At the r2SCAN meta-GGA level, GeScSm (I4/mmm) shows an interstitial electron count per f.u. of 0.09.

At the DFT (PBEsol) level, Sc3AuIn2 (P4/mmm) shows a heat of formation of -0.60 eV per atom.